| compound | symmetry | theory | K [GPa] | experiment |
|---|---|---|---|---|
| CaGeS2 | Pmc21 | r²SCAN | 43.1 | - |
| NiPtCuGa | F-43m | r²SCAN | 196 | - |
| Ca2ZrSi4O12 | P21/m | r²SCAN | 91.2 | - |
| AgSc(SeO4)2 | C2/m | r²SCAN | 24.0 | - |
| Ba12AgAu6 | Im-3 | r²SCAN | 13.5 | - |
| Sr7Ca | Fm-3m | r²SCAN | 12.6 | - |
| BaSbSe2F | P4/nmm | r2SCAN+rVV10 | 48.3 | - |
| TiTa(PO4)3 | R3c | r²SCAN | 80.4 | - |
| CsCl-type barium monotelluride | - | r2SCAN+rVV10 | 36.4 | bulk modulus = 27.5 GPa (8-coordinate, high-pressure phase) |
| Y3MgRuIr2Zn2 | Amm2 | r²SCAN | 109 | - |
| BaTb2ZnO5 | Pnma | r²SCAN | 139 | - |
| La3YBi2 | P-4m2 | r2SCAN+rVV10 | 51.0 | - |
| Y3Ru4Al12 | P63/mmc | r²SCAN | 130 | - |
| TiNiRh2 | P4/mmm | r²SCAN | 228 | - |
| LaW4O12 | Im-3m | r2SCAN+U | 243 | - |
| Y2Ni2Te | P-6m2 | r²SCAN | 83.0 | - |